Within r2SCAN, the (001) face of BaPd2SbP in I4/mmm, tetragonal (terminated by half a layer of Ba over Sb) is found to have a work function of 2.1 eV.

Within r2SCAN, lithium scandium oxide (LiScO2) in I41/amd, tetragonal (at 300 K) is found to have a frequency below which heat is carried (50%) of 88 cm-1 and a frequency below which heat is carried (90%) of 375 cm-1.